Simulation summary

Calculations on Be2LiNaF6 (C2/c, monoclinic) with DFT (r2SCAN) yield an energy of formation of -3.37 eV/atom.

Calculations on ZrHfC2 (R-3m, rhombohedral) with DFT (PBE) yield an energy of formation of -0.97 eV/atom.